Computed values

formula, space group, method, in-plane hole effective mass [mₑ], effective hole mass for density of states calculations [mₑ], effective density of states in the valence band at room temperature [per cm³], separation of the two highest valence bands in the VBM spin channel [eV], energy offset to the valence-band maximum of the other spin channel [eV]
C4H5GdN2O7S, "P21/c, No. 14", r2SCAN+rVV10, 1.8, 3.3, 1.5e+20, 0.00, 0.01